{"compound": "zinc-blende Si₀.₅Ge₀.₅", "space_group": "F-43m", "system": "Sb_Si–Oᵢ center, alloy with ordered site occupancy", "method": "DFT-r2SCAN", "transition level (+/-) above E_v [eV]": 0.78}
{"compound": "Y2GeTe4", "space_group": "C2/m", "method": "r2SCAN+rVV10 shifted to the HSE06 gap", "long-wavelength index of refraction": 3.43, "ε_∞": 11.8, "589 nm refractive index": 4.95, "long-wavelength birefringence": 0.193, "birefringence at 589 nm": 1.306, "absorption threshold for vertical transitions at α = 1 μm⁻¹ [eV]": 1.54}
{"compound": "tetragonal NaBa₄CuO₄(CO₃)₂", "space_group": "I-42m", "method": "DFT-r2SCAN", "rms displacement of C along c at 298 K [Å]": 0.087, "√⟨u_⊥c²⟩ of C at 298 K [Å]": 0.102, "rms displacement of O along c at 298 K [Å]": 0.145, "√⟨u_⊥c²⟩ of O at 298 K [Å]": 0.131}
{"compound": "hexagonal YNb₆Sn₆ (10-11) surface", "space_group": "P6/mmm", "method": "DFT-r2SCAN", "electron work function [eV]": 4.33}
{"compound": "monoclinic TlCuAsBr₆", "space_group": "C2", "method": "r2SCAN+rVV10", "ΔE_hull [meV atom⁻¹]": 55, "energy of cohesion [eV/atom]": 2.56, "ρ [g/cm^3]": 5.01, "formation enthalpy with spin-orbit coupling [eV/atom]": -0.492}
{"compound": "tetragonal CaPd₈Al₄", "space_group": "I4/mmm", "method": "DFT-r2SCAN", "V/N [A^3/atom]": 15.7}
{"compound": "Rb2BaMnI6", "space_group": "R-3", "method": "r2SCAN+U+rVV10", "magnitude of the Ba quadrupole coupling constant [MHz]": 21.7, "highest zero-field quadrupole resonance frequency of the Ba nuclei [MHz]": 10.8, "EFG V_zz (Mn) [×10²¹ V/m²]": 0.28, "asymmetry parameter η of the Mn EFG tensor": 0.00, "magnitude of the Mn quadrupole coupling constant [MHz]": 2.23, "highest zero-field quadrupole resonance frequency of the Mn nuclei [MHz]": 0.669}
{"compound": "monoclinic CH₂ClHgN₅", "space_group": "P2₁/c", "method": "r2SCAN+rVV10", "single-crystal elastic constant C11 [GPa]": 84.8, "single-crystal elastic constant C12 [GPa]": 29.9, "single-crystal elastic constant C13 [GPa]": 53.7, "single-crystal elastic constant C22 [GPa]": 33.5, "single-crystal elastic constant C23 [GPa]": 30.4, "single-crystal elastic constant C33 [GPa]": 76.0}
{"compound": "orthorhombic Pd₆ZnAl", "space_group": "Cmmm", "method": "DFT-r2SCAN", "EFG V_zz (Zn) [×10²¹ V/m²]": 3.89, "asymmetry parameter η of the Zn EFG tensor": 0.30, "magnitude of the Zn quadrupole coupling constant [MHz]": 11.5, "highest zero-field quadrupole resonance frequency of the Zn nuclei [MHz]": 3.38, "EFG V_zz (Al) [×10²¹ V/m²]": 2.18, "asymmetry parameter η of the Al EFG tensor": 0.21}
{"compound": "LaSiP", "space_group": "Cmcm", "method": "DFT-r2SCAN", "reflectivity (450 nm) [%]": 40, "reflectivity (550 nm) [%]": 34, "reflectivity (633 nm) [%]": 34, "reflectivity (650 nm) [%]": 36}
{"compound": "hexagonal HfS₂", "space_group": "P-6m2", "method": "B3PW91", "remark": "doubtful", "589 nm refractive index": 3.072, "k at 589 nm": 0.070, "measured": "HfS2 (P-3m1): refractive index 2.49"}
{"compound": "R-3m KTbS2(10-14) on I-42m Cu2ZnSiTe4(001)", "method": "r2SCAN+rVV10", "ideal work of separation [J m-2]": 0.69, "closest atomic contact across the interface [Å]": 2.25, "dipole-induced potential shift at the interface [eV]": -1.01}
{"compound": "CaAl2SiO4(OH)4", "space_group": "I41/a", "method": "DFT-r2SCAN", "mean Bader basin volume V_Bader of Ca [Å3]": 11.4, "mean Bader basin volume V_Bader of Al [Å3]": 3.1, "mean Bader basin volume V_Bader of H [Å3]": 2.3, "mean Bader basin volume V_Bader of Si [Å3]": 2.8, "mean Bader basin volume V_Bader of O [Å3]": 14.0}
{"compound": "CoPdAg2In", "space_group": "P3m1", "method": "PBEsol+DMFT", "largest local d moment surviving at long times in the paramagnet [μB]": 1.882, "largest equal-time local magnetic moment of any d shell [μB]": 1.964}
{"compound": "orthorhombic UI₂Cl", "space_group": "Cmcm", "method": "r2SCAN+rVV10", "saturation magnetisation μ_0M_s [T]": 0.25}
{"compound": "tetragonal RbYTe₄", "space_group": "P4/nbm", "method": "r2SCAN+rVV10", "NN Te–Te separation [Å]": 2.80, "shortest Y–Te distance [Å]": 3.20, "shortest Rb–Te distance [Å]": 3.74}